compound  space group  theory  tuned share of exact exchange at short range [%]  spread of the Wannier function that it's tuned on [Å²]
Cu2AlBS4  I-4  an optimally tuned hybrid (PBE-based)  24.4  3.82
MgGeP2  I-42d  an optimally tuned hybrid (PBE-based)  23.1  2.97
monoclinic Ag₂SnSeS₂  Cc, #9  an optimally tuned hybrid (PBE-based)  27.8  2.15